DFT results

Sc2BiTe (space group P63/mmc) was studied in r²SCAN, where its B_0 equals 66 GPa.
Fr2KAuF6 (space group Fm-3m) was studied in HSE06, where its calculated smallest valence-to-conduction band separation at the same k-point equals 3.08 eV and its calculated band gap with SOC equals 2.98 eV.
Within HSE06, CdZnSbAs (space group Pca21) is found to have a calculated E_g of 0.53 eV.
Within r2SCAN with spin–orbit coupling, Mo2CoNi6 (space group C2/m) is found to have a MAE density of 0.25 MJ/m³.
tetragonal scheelite LuNbO4 (under biaxial strain of -0.5% in the (001) plane) was studied in r²SCAN, where its strain energy equals 0.702 meV/atom and its direction-averaged in-plane stress σ_ip (positive for tension) equals -1.915 GPa.
Within r²SCAN, K2SnF6 (space group P42/mnm) is found to have a K 3p PDOS per atom integrated over occupied states of 6.0, a K 3p-band center vs. VBM (occupied states) of -8.88 eV, a Sn 5s PDOS per atom integrated over occupied states of 0.5, a Sn 5s-band center vs. VBM (occupied states) of -4.74 eV, a Sn 5p PDOS per atom integrated over occupied states of 0.7 and a Sn 5p-band center vs. VBM (occupied states) of -2.48 eV.
Within HSE06, Y11Sb5O28 (space group Pm) is found to have a calculated band gap with SOC of 3.62 eV.
In5GaP6 (space group P3m1) was studied in HSE06@PBE, where its calculated E_g equals 1.16 eV.
P-3m1 Ca(OH)2(0001) on Fm-3m TiN(100) was studied in r2SCAN+rVV10 (remark: this method missed its lab check), where its normal component of the film's electronic dielectric tensor equals 2.49.
Within r²SCAN, an isolated Au impurity in ThCr2Si2-type BaRu2As2 (space group I4/mmm) (remark: it replaces Ru; with a chemical potential of -0.48 eV for the replaced atom) is found to have a ΔH_sol (elemental solute reference) of 0.51 eV.
Within r²SCAN, Rb2OsO2F4 (space group C2/m) is found to have a spin-orbit-corrected cohesive energy E_coh of 4.30 eV atom⁻¹.
Within r2SCAN+rVV10, Mo3Te4S2 (space group P3m1) is found to have a density ρ of 6.76 g/cm3.
Within r2SCAN+rVV10, a lead(100)/cubic zinc sulfide (110) junction, lattice match 2 (remark: this method failed a lab check: work of separation) is found to have a work of interfacial separation of 0.363 J m⁻².
Within r²SCAN, KNaAl2O(AsO4)2 (space group Pnma) (at 300 K) is found to have a lattice thermal conductivity of 1.1 W/m-K, a κ_L (isotopically pure) of 1.2 W/m-K, a polycrystalline lattice thermal conductivity (100 nm grain size) of 1.1 W/m-K, a phonon thermal diffusivity of 0.49 mm²/s, a C_V of 2.30 MJ/(m³ K) and a C_v-weighted anharmonic phonon linewidth as % of frequency of 7.0.
Within r²SCAN, FePt3 (space group Pmmm) is found to have a magnetization M of 1.07 μB/atom. Experiment gives FePt3 (disordered, Fm-3m) a saturation moment per atom of 1 μB (disordered by plastic deformation, 24.9 at.% Fe).
Within r²SCAN, TbYO2(O2) (space group Cm) is found to have an effective hole mass parallel to b of 1.0 m₀, a hole effective mass at 4° from the a* axis of 1.5 m₀ and a hole band mass in a direction inclined at 4° to [001] of 3.4 m₀.
MgZn2PBr3 (space group Pm) was studied in r²SCAN, where its ε(0) equals 7.6.
Within DD-RSH-CAM with spin-orbit coupling, MgGa2SiN4 (space group I-42m) is found to have a calculated lowest direct band-to-band transition energy minus band gap in DD-RSH-CAM of 0.17 eV.
Within r2SCAN+rVV10 shifted to the HSE06 gap, Rb2TiI4F2 (space group C2/m) is found to have a calculated absorption onset relative to the band gap of 0.28 eV, a direct absorption onset at α = 10 μm⁻¹ of 2.18 eV, an optical absorption coefficient for vertical transitions at a wavelength of 589 nm of 1.8 per μm and a theoretical maximum power conversion efficiency of a 0.5 μm thick solar cell from direct absorption of 19.3 %.
Within r2SCAN+rVV10 and r2SCAN, TiP2S6 (space group R3) is found to have a Raman shift of the strongest line of 282 1/cm, an area percentage of the strongest Raman peak of 32, an absolute Raman scattering efficiency of the strongest line of 3200 ×10⁻⁹ per cm per sr, a total Raman efficiency S_tot of 10000 ×10⁻⁹ per cm per sr and an average high-frequency dielectric constant ε_∞ of 7.48.
half-Heusler TiCoSb was studied in B3LYP, where its B_0 equals 145 GPa.
A B-on-Se antisite in chalcopyrite CuBSe2 was studied in r2SCAN with HSE06 band edges (remark: further charges may be stable), where its charge-state transition level (+1/−1) referenced to the VBM equals 0.17 eV, its charge-state transition level (+1/−1) under the CBM equals 2.22 eV, its charge-state transition level (−1/−2) referenced to the VBM equals 1.68 eV, its charge-state transition level (−1/−2) under the CBM equals 0.71 eV, its charge-state transition level (−2/−3) referenced to the VBM equals 1.78 eV and its charge-state transition level (−2/−3) under the CBM equals 0.61 eV.
Within r2SCAN shifted to the HSE06 gap, WO2(SeO3) (space group Cc) is found to have a long-wavelength limit of the optical refractive index n_∞ of 2.12, an ε_inf of 4.50, a n at 589 nm of 2.20, a static electronic birefringence of 0.190, a birefringence at 589 nm of 0.218 and a V-number of 20.
Within r2SCAN with spin–orbit coupling, C9H5AsS2 (space group P21/c) is found to have an energy separation of the spin-split valence bands of 0.00 meV, a spin-splitting parameter α of the valence band of 0.00 eV Å, a conduction band spin-splitting energy of 0.00 meV and a conduction-band spin-splitting constant α of 0.00 eV Å.